According to r2SCAN, MgNbZn6 (space group P4/mmm) has an average Bader volume per Mg atom of 5.7 Å³, an average Bader volume per Nb atom of 16.0 Å³ and an average Bader volume per Zn atom of 16.7 Å³.